Computed values

Zr$_{3}$MoC$_{4}$ (space group I4/mmm) | HISS | cell volume: 191.5 Å³ | number of atoms in the cell: 16 | volume per atom: 11.97 Å³
PdNi (space group P3m1) | DFT-r2SCAN | cell volume (4 atoms): 52.16 Å³
WFeBi$_{2}$ (space group P$\bar{3}$m1) | r2SCAN+rVV10 | cell volume: 1967 Å³ | number of formula units Z: 20 | volume per atom: 24.59 Å³
MgCdSn$_{2}$O$_{6}$ (space group R3) | PBE+D3(BJ) | cell volume (hexagonal axes): 377.0 Å³ | number of formula units Z: 3
θ-Al$_{2}$Cu (space group I4/mcm) | DFT-PBE | cell volume: 179.1 Å³ | number of atoms in the cell: 12
CuAu11 (space group Cmcm) | DFT-r2SCAN | cell volume (48 atoms): 829.9 Å³
BaMgAg (space group P$\bar{6}$2m) | DFT-r2SCAN | cell volume (Z = 3): 280.8 Å³ | volume per atom: 31.20 Å³
anti-Ruddlesden–Popper Ca$_{4}$Bi$_{2}$O | DFT-r2SCAN | cell volume (14 atoms): 369.6 Å³ | volume per atom: 26.40 Å³
BaSc$_{31}$S$_{32}$ (space group P4/mmm) | DFT-r2SCAN | cell volume (64 atoms): 1158 Å³
CaRu$_{2}$O$_{6}$ (space group P$\bar{3}$1m) | SevenNet-0 (machine-learned potential) | cell volume (Z = 1): 118.0 Å³
selenium disulphide (space group C2) | r2SCAN+D3(BJ) | cell volume: 307.9 Å³ | number of formula units Z: 4
rhombohedral GeSe (space group R3m) | DFT-PBEsol | cell volume (hexagonal axes, Z = 3): 130.4 Å³
Ba$_{2}$MoN$_{3}$ (space group Cmce) | DFT-r2SCAN | cell volume (Z = 8): 945.1 Å³
Mn$_{2}$CoS$_{3}$O$_{3}$ (space group Cm) | rVV10 | cell volume: 248.5 Å³ | number of formula units Z: 2
CrNiMo$_{2}$B$_{2}$ (space group Pnc2) | PET-OMat-S (machine-learned potential) | cell volume (Z = 4): 257.3 Å³
Zr3PdGa3 (space group C2/m) | DFT-r2SCAN | cell volume: 518.8 Å³ | number of atoms in the cell: 28 | volume per atom: 18.53 Å³